[r²SCAN + spin-orbit coupling] monoclinic LaLiO2 [P21/c], hole-type charge carriers: maximum PF/τ at 300 K = 9.9 ×10¹⁰ W/(m K² s), maximum PF/τ at 600 K = 23 ×10¹⁰ W/(m K² s), maximum PF/τ at 900 K = 29 ×10¹⁰ W/(m K² s)
[HSE06 + spin-orbit coupling] CuPt-type As2GaIn, conduction-band electrons: (S²σ/τ)_max at T = 600 K subject to abs(S) ≥ 100 μV/K = 2.2 ×10¹⁰ W/(m K² s), (S²σ/τ)_max at T = 900 K subject to abs(S) ≥ 100 μV/K = 4.5 ×10¹⁰ W/(m K² s)
[r²SCAN + spin-orbit coupling] As2S5 [C2/c], holes: maximum PF/τ at 300 K = 13 ×10¹⁰ W/(m K² s), maximum PF/τ at 600 K = 28 ×10¹⁰ W/(m K² s), maximum PF/τ at 900 K = 41 ×10¹⁰ W/(m K² s)
[HSE06 + spin-orbit coupling] trigonal F6KNaTh [P-3], conduction-band electrons: maximum PF/τ at 300 K = 2.4 ×10¹⁰ W/(m K² s), maximum PF/τ at 600 K = 3.7 ×10¹⁰ W/(m K² s), maximum PF/τ at 900 K = 3.9 ×10¹⁰ W/(m K² s)
[r²SCAN + spin-orbit coupling] monoclinic AuI3Rb [C2/m], hole-type charge carriers (remark: The undoped crystal's own electrons and holes change the coefficient by 10 μV/K or more up to 10¹⁹ per cm³ at 600 K and up to 10²⁰ at 900 K, and the second set's often at heavier doping and lower temperature too. Those values, of which some even have their sign reversed, hang on the gap, and on giving electrons and holes the same relaxation time. r2SCAN usually makes a gap too narrow. HSE06 gives these bands a gap of 0.79 eV): maximum PF/τ at 300 K = 12 ×10¹⁰ W/(m K² s), maximum PF/τ at 600 K = 21 ×10¹⁰ W/(m K² s), maximum PF/τ at 900 K = 23 ×10¹⁰ W/(m K² s)
[HSE06 + spin-orbit coupling] LaBiO4 [I41/a], electrons: maximum PF/τ at 300 K = 2.8 ×10¹⁰ W/(m K² s), maximum PF/τ at 600 K = 7.5 ×10¹⁰ W/(m K² s), maximum PF/τ at 900 K = 13 ×10¹⁰ W/(m K² s)
[r²SCAN + spin-orbit coupling] monoclinic InO4Ta [C2/m], hole-type charge carriers: maximum PF/τ at 300 K = 11 ×10¹⁰ W/(m K² s), maximum PF/τ at 600 K = 22 ×10¹⁰ W/(m K² s), maximum PF/τ at 900 K = 30 ×10¹⁰ W/(m K² s)
[HSE06 + spin-orbit coupling] monoclinic BaInO5Ta [C2/c], conduction-band electrons: maximum PF/τ at 300 K = 2.9 ×10¹⁰ W/(m K² s), maximum PF/τ at 600 K = 7.7 ×10¹⁰ W/(m K² s), maximum PF/τ at 900 K = 13 ×10¹⁰ W/(m K² s)
[r²SCAN + spin-orbit coupling] SrAuScSe3 [P21/m], electrons (remark: The undoped crystal's own electrons and holes change the coefficient by 10 μV/K or more up to 10¹⁹ per cm³ at 300 K, up to 10²⁰ at 600 K and up to 10²⁰ at 900 K, and the second set's often at heavier doping and lower temperature too. Those values hang on the gap, and on giving electrons and holes the same relaxation time. r2SCAN usually makes a gap too narrow. HSE06 gives these bands a gap of 0.50 eV): (S²σ/τ)_max at T = 300 K subject to abs(S) ≥ 100 μV/K = 4.0 ×10¹⁰ W/(m K² s)
[HSE06 + spin-orbit coupling] orthorhombic HfO3Sr [Cmcm], conduction-band electrons: (S²σ/τ)_max at T = 300 K subject to abs(S) ≥ 100 μV/K = 4.4 ×10¹⁰ W/(m K² s), (S²σ/τ)_max at T = 600 K subject to abs(S) ≥ 100 μV/K = 19 ×10¹⁰ W/(m K² s)
[HSE06 + spin-orbit coupling] monoclinic CuInS3Sr [P21/m], hole-type charge carriers: maximum PF/τ at 300 K = 14 ×10¹⁰ W/(m K² s), maximum PF/τ at 600 K = 19 ×10¹⁰ W/(m K² s), maximum PF/τ at 900 K = 22 ×10¹⁰ W/(m K² s)
[r²SCAN + spin-orbit coupling] trigonal GeHgSe [P3m1], conduction-band electrons (remark: The undoped crystal's own electrons and holes change the coefficient by 10 μV/K or more up to 10¹⁹ per cm³ at 300 K, up to 10¹⁹ at 600 K and up to 10²⁰ at 900 K, and the second set's often at heavier doping and lower temperature too. Those values hang on the gap, and on giving electrons and holes the same relaxation time. r2SCAN usually makes a gap too narrow. HSE06 gives these bands a gap of 0.20 eV): maximum PF/τ at 300 K = 10 ×10¹⁰ W/(m K² s), maximum PF/τ at 600 K = 34 ×10¹⁰ W/(m K² s), maximum PF/τ at 900 K = 70 ×10¹⁰ W/(m K² s)